DFT results

| crystal | symmetry | case | functional | work function φ [eV] |
|---|---|---|---|---|
| (010) Au2PtIrBa8 surface | P2/m | Ba2Au termination above Ba2Ir | r2SCAN | 2.42 |
| (10-11) hexagonal ZrO surface | P-62m | d_slab = 5.2 Å | HSE12 | 3.08 |